Simulation summary

1. CuBe2P2N5 [Cmc21]: r2SCAN+rVV10 unit cell volume (40 atoms) 339.6 Å³, volume per atom 8.490 Å³
2. NbOCl<sub>3</sub> (niobium oxytrichloride) [P-42<sub>1</sub>m]: r2SCAN+D4 volume of the unit cell (Z = 4) 470.0 Å³
3. Mn<sub>2</sub>CoPt [P4/mmm]: PET-OMat-S (machine-learned potential) cell volume V (Z = 1) 54.08 Å³, volume per atom 13.52 Å³
4. Cs4RbCuSb2 [R-3m]: optB88-vdW conventional cell volume (hexagonal axes, 24 atoms) 1016 Å³